Calculated properties

1. NaF(100)/Lu2SiO5(10-1) interface: r²SCAN+rVV10 work of separation 0.715 J/m², shortest nearest-neighbor distance across the interface 2.20 Å, interface dipole -2.85 eV